Computed values

Crystal	Symmetry	System	Theory	Work function [eV]
PtNb2S6	-	2D sheet	WC	5.62
(02-21) Zr2Se3 surface	R-3	-	r2SCAN meta-GGA	4.36
(110) RhCu4Zn5 surface	P4/mmm	8.3 Å film	rev-vdW-DF2	4.90
(100) La3GaSi surface	P21/m	13.7 Å film	HSEsol	4.20